Calculated properties

Cs2Te in Fm-3m / rSCAN / volume of the unit cell (Z = 4): 722.2 Å³
CrB-type GaLa / r²SCAN / cell volume (Z = 4): 224.3 Å³
YPo in Fm-3m / r2SCAN+SOC / cell volume V: 254.3 Å³ / number of formula units Z: 4 / volume per atom: 31.78 Å³
SrSi2 in P-3m1 / r²SCAN / unit cell volume (3 atoms): 70.56 Å³
Ga4Se3Te3 in P2/m / LDA / volume of the conventional unit cell (10 atoms): 230.7 Å³
Bi6TeO12 in R-3 / r²SCAN / unit-cell volume (hexagonal axes, Z = 3): 892.1 Å³
PtNi2Zr in P4/mmm / r²SCAN / unit-cell volume (Z = 1): 56.24 Å³ / volume per atom: 14.06 Å³
AlCuPt2 in P4/mmm / PET-OMAD-S (machine-learned potential) / unit cell volume (Z = 1): 54.38 Å³